| Formula | Symmetry | Method | Average volume per atom [A^3/atom] |
|---|---|---|---|
| tetragonal Ca5Se4Te | I4/m, no. 87 | HSE06 | 27.5 |
| monoclinic CsIBr6 | C2/m, no. 12 | r²SCAN+rVV10 | 38.5 |